DFT results

BeGeN₂ (space group Pna2₁), germanium interstitial, in equilibrium with the host's decomposition products; r2SCAN with HSE06 band edges (remark: further charges may be stable); formation energy at the VBM for charge state -2 19.33 eV; formation energy at the VBM for charge state -3 23.75 eV
ordered AgIn₀.₅Al₀.₅Te₂ (space group I-4), aluminum monovacancy, at the chemical potential limit most favorable to the defect; r2SCAN+rVV10 with HSE06 band edges; formation energy at the VBM for charge state +3 2.17 eV; formation energy at the VBM for charge state +2 2.10 eV; formation energy at the VBM for charge state +1 1.94 eV; formation energy at the VBM for charge state 0 1.71 eV; formation energy at the VBM for charge state -1 2.17 eV; formation energy at the VBM for charge state -2 2.98 eV
SnGeO4 (space group I41md), F on O's site, site 8b at 0 0.19 0.73, in the growth that favours it most; r2SCAN with HSE06 band edges (remark: further charges may be stable); formation energy at the VBM for charge state +1 -2.34 eV; formation energy at the VBM for charge state 0 0.70 eV
CCdN₂ (space group R-3m), cadmium-on-nitrogen antisite defect, in equilibrium with the host's decomposition products; r2SCAN with HSE06 band edges (remark: further charges may be stable); formation energy at the VBM for charge state +1 2.57 eV; formation energy at the VBM for charge state 0 4.57 eV; formation energy at the VBM for charge state -1 6.72 eV; formation energy at the VBM for charge state -2 10.38 eV
B₆CaO₁₈Sr₆Zr (space group R-3), nitrogen atom occupying an oxygen lattice site, at (0.04, 0.16, 0.38), Wyckoff 18f, defect E_form minimized over allowed chemical potentials; r2SCAN with HSE06 band edges; formation energy at the VBM for charge state +1 1.85 eV; formation energy at the VBM for charge state 0 2.53 eV; formation energy at the VBM for charge state -1 4.79 eV
FNaO₄PY (space group C2/m), sodium monovacancy, at the chemical potential limit most favorable to the defect; r2SCAN with HSE06 band edges (remark: further charges may be stable); formation energy at the VBM for charge state 0 1.41 eV; formation energy at the VBM for charge state -1 3.03 eV
ordered ZnSe₀.₅S₀.₅ (space group P-4m2), sulfur-on-zinc antisite defect, at the chemical potential limit most favorable to the defect; r2SCAN with HSE06 band edges; formation energy at the VBM for charge state +2 1.97 eV; formation energy at the VBM for charge state +1 1.98 eV; formation energy at the VBM for charge state 0 2.45 eV; formation energy at the VBM for charge state -1 4.14 eV; formation energy at the VBM for charge state -2 5.95 eV
Al₂InSb₃ (space group Cc), aluminum interstitial, at the chemical potential limit most favorable to the defect; r2SCAN+rVV10 with HSE06 band edges (remark: further charges may be stable); formation energy at the VBM for charge state +2 1.54 eV; formation energy at the VBM for charge state +1 1.97 eV; formation energy at the VBM for charge state 0 3.58 eV
InS (space group Pnnm), arsenic atom occupying a sulfur lattice site, at the chemical potential limit most favorable to the defect; r2SCAN with HSE06 band edges; formation energy at the VBM for charge state -1 2.25 eV
BCaN₃Sr₂ (space group P4/mmm), lithium atom occupying a calcium lattice site, at the chemical potential limit most favorable to the defect; r2SCAN with HSE06 band edges; formation energy at the VBM for charge state +3 -0.15 eV; formation energy at the VBM for charge state +2 0.38 eV; formation energy at the VBM for charge state -1 2.21 eV
S₂Si (space group P2₁/c), interstitial hydrogen atom, at the chemical potential limit most favorable to the defect; r2SCAN+rVV10 with HSE06 band edges; formation energy at the VBM for charge state +1 -0.32 eV; formation energy at the VBM for charge state 0 2.77 eV; formation energy at the VBM for charge state -1 4.43 eV
wolframite-type ScTaO4 (space group P2/c), interstitial Sc, in the growth that favours it most; r2SCAN with HSE06 band edges; formation energy at the VBM for charge state +3 -8.75 eV; formation energy at the VBM for charge state +2 -4.57 eV; formation energy at the VBM for charge state +1 -0.06 eV; formation energy at the VBM for charge state 0 4.74 eV
ordered InAs₀.₈₇₅P₀.₁₂₅ (space group F-43m), carbon atom occupying an arsenic lattice site, 4a site at x = 0, y = 0, z = 0, growth conditions giving the lowest defect formation energy; r2SCAN+rVV10 with HSE06 band edges; formation energy at the VBM for charge state 0 2.87 eV; formation energy at the VBM for charge state -1 2.90 eV
SrCa2Te3 (space group Immm), La on Ca's site, in the growth that favours it most; r2SCAN+rVV10 with HSE06 band edges (remark: further charges may be stable); formation energy at the VBM for charge state +1 -1.65 eV
alpha-NaFeO2-type HfN₂Sr, hafnium monovacancy, at the chemical potential limit most favorable to the defect; r2SCAN with HSE06 band edges (remark: further charges may be stable); formation energy at the VBM for charge state +4 4.22 eV; formation energy at the VBM for charge state +2 4.94 eV; formation energy at the VBM for charge state -3 9.29 eV; formation energy at the VBM for charge state -4 10.12 eV
C₂₈H₂₀Br₂HgN₈O₂ (space group P-1), chlorine atom occupying an oxygen lattice site, in equilibrium with the host's decomposition products; r2SCAN+rVV10 with HSE06 band edges (remark: further charges may be stable); formation energy at the VBM for charge state +1 1.52 eV; formation energy at the VBM for charge state 0 2.33 eV
BaO₄S (space group Pnma), interstitial lithium atom, at the chemical potential limit most favorable to the defect; r2SCAN with HSE06 band edges (remark: further charges may be stable); formation energy at the VBM for charge state +1 -3.26 eV
rutile MgF2 (space group P42/mnm), F vacancy, in the growth that favours it most; r2SCAN with HSE06 band edges; formation energy at the VBM for charge state +1 -5.43 eV; formation energy at the VBM for charge state 0 1.54 eV; formation energy at the VBM for charge state -1 9.84 eV
ordered Mg₀.₁₂₅Zn₀.₈₇₅Se (space group F-43m), zinc monovacancy, 4b position, fractional coordinates 0.5, 0.5, 0.5, optimal growth conditions for forming the defect; r2SCAN with HSE06 band edges; formation energy at the VBM for charge state +2 1.43 eV; formation energy at the VBM for charge state +1 2.77 eV; formation energy at the VBM for charge state 0 2.39 eV; formation energy at the VBM for charge state -1 2.59 eV; formation energy at the VBM for charge state -2 3.69 eV
Al₂Ba₂CaP₄ (space group C2/m), lithium atom occupying a calcium lattice site, at the chemical potential limit most favorable to the defect; r2SCAN+rVV10 with HSE06 band edges; formation energy at the VBM for charge state +1 1.31 eV; formation energy at the VBM for charge state -1 1.69 eV
MgPt3O6 (space group Cmmm), S on O's site, site 8p at 0.21 0.37 0, in equilibrium with the phases into which the crystal would decompose; r2SCAN with HSE06 band edges; formation energy at the VBM for charge state 0 4.43 eV
15R-SZn, iron atom occupying a zinc lattice site, 3a site at x = 0, y = 0, z = 0.27, growth conditions giving the lowest defect formation energy; r2SCAN with HSE06 band edges; formation energy at the VBM for charge state +1 -0.81 eV; formation energy at the VBM for charge state 0 0.26 eV; formation energy at the VBM for charge state -1 3.15 eV
AgCaSbTe₃ (space group P2₁/m), calcium-on-silver antisite defect, at the chemical potential limit most favorable to the defect; r2SCAN+rVV10 with HSE06 band edges (remark: further charges may be stable); formation energy at the VBM for charge state +1 0.93 eV; formation energy at the VBM for charge state -1 3.47 eV
Cd₂HgS₃ (space group Cmc2₁), iron atom occupying a cadmium lattice site, at the chemical potential limit most favorable to the defect; r2SCAN+rVV10 with HSE06 band edges (remark: further charges may be stable); formation energy at the VBM for charge state +1 -0.68 eV; formation energy at the VBM for charge state 0 0.38 eV; formation energy at the VBM for charge state -1 2.65 eV
half-Heusler BiHoPd, interstitial hydrogen atom, at the chemical potential limit most favorable to the defect; r2SCAN with HSE06 band edges; formation energy at the VBM for charge state +1 1.75 eV; formation energy at the VBM for charge state 0 1.51 eV; formation energy at the VBM for charge state -1 1.52 eV
Ga₄O₈Si (space group C2/m), phosphorus atom occupying a silicon lattice site, at the chemical potential limit most favorable to the defect; r2SCAN with HSE06 band edges; formation energy at the VBM for charge state +1 -1.75 eV; formation energy at the VBM for charge state -1 6.36 eV
PRhSb (space group P2₁/c), sulfur atom occupying a phosphorus lattice site, at the chemical potential limit most favorable to the defect; r2SCAN with HSE06 band edges (remark: further charges may be stable); formation energy at the VBM for charge state +1 0.20 eV; formation energy at the VBM for charge state 0 0.81 eV
Al2HfO5 (space group Cmcm), O vacancy, site 8f at 0 0.31 0.56, in the growth that favours it most; r2SCAN with HSE06 band edges (remark: further charges may be stable); formation energy at the VBM for charge state +2 -8.41 eV; formation energy at the VBM for charge state +1 -3.13 eV; formation energy at the VBM for charge state 0 1.82 eV
orthorhombic AgCl₂Cs, interstitial hydrogen atom, at the chemical potential limit most favorable to the defect; r2SCAN+rVV10 with HSE06 band edges (remark: further charges may be stable); formation energy at the VBM for charge state +1 0.21 eV; formation energy at the VBM for charge state -1 4.12 eV
SrZn2O3 (space group Immm), La on Sr's site, in the growth that favours it most; r2SCAN with HSE06 band edges; formation energy at the VBM for charge state +1 -1.73 eV; formation energy at the VBM for charge state 0 1.24 eV
CaInF5 (space group C2/c), F vacancy, site 8f at 0.24 0.03 0.63, in the growth that favours it most; r2SCAN with HSE06 band edges (remark: further charges may be stable); formation energy at the VBM for charge state +1 -4.01 eV; formation energy at the VBM for charge state 0 1.52 eV; formation energy at the VBM for charge state -1 7.30 eV
Ca3SeS2 (space group P-3m1), N on S's site, in the growth that favours it most; r2SCAN with HSE06 band edges; formation energy at the VBM for charge state +2 1.02 eV; formation energy at the VBM for charge state 0 1.87 eV; formation energy at the VBM for charge state -1 2.91 eV